Computed values

HSE06 hybrid DFT gives NaRhSi2O6 (C2/c, no. 15) a computed E_gap of 3.85 eV.
rev-vdW-DF2 gives Nb3WS3Se4Te (Cm, no. 8) a computed E_gap of 0.00 eV.
DFT (PBEsol) predicts that intermetallic Pt2CuAl (I-4m2, no. 119) has a computed E_gap of 0.00 eV.
DFT (PBE) predicts that the scandium titanium carbide Sc2Ti3C5 (C2/m, no. 12) has a computed E_gap of 0.00 eV.
r²SCANh gives the lithium copper sulfide LiCuS (Cmme, no. 67) a computed E_gap of 2.12 eV. When LiCuS (phase not stated) is measured, the optical gap is 2.0 eV (indirect transition assumed, sputtered film, optical transmission and reflection).
HSE06 hybrid DFT predicts that the lithium copper oxide LiCuO2 (P41212, no. 92) has a computed E_gap of 2.47 eV.
r²SCAN+rVV10 predicts that the cesium manganese iron arsenide CsMn3FeAs3 (Pmm2, no. 25) has a computed E_gap of 0.00 eV.
r²SCAN+rVV10 gives the sodium arsenide NaAs (P212121, no. 19) a computed E_gap of 0.87 eV.
HSE06 hybrid DFT predicts that the copper beryllium gallium selenide CuBe2GaSe4 (I-4, no. 82) has a computed E_gap of 2.49 eV.
DFT (PBE) gives intermetallic GdFeIr (Imma, no. 74) a computed E_gap of 0.00 eV.
HSE06 hybrid DFT predicts that the calcium gold chloride CaAuCl3 (P2/m, no. 10) has a computed E_gap of 4.74 eV.
GW (G0W0@PBE) predicts that ordered Rb0.5K0.5Br0.5I0.5 (P4/mmm, no. 123) ((001) in-plane biaxial strain of +2.4%) has a computed E_gap of 6.15 eV.
r²SCAN+rVV10 gives the sodium yttrium silver selenide NaY2AgSe4 (P2/m, no. 10) a computed E_gap of 1.89 eV.
GW (G0W0@PBE) predicts that 2H-LiNbS2 (P63/mmc) has a computed E_gap of 1.06 eV.
optB86b-vdW predicts that TlZnGaSe4 (I-4) has a computed E_gap of 0.55 eV.
revPBE gives the iridium silicide Ir3Si (Pm-3m, no. 221) a computed E_gap of 0.00 eV.